Calculated properties

GGA-PBE predicts that trigonal Ta3Re2Ir (P-3m1) has a total spin moment per formula unit of 0.00 μB.
r²SCAN predicts that monoclinic MgZn2O3 (Cc) has a total magnetic moment of 0.00 μB per formula unit.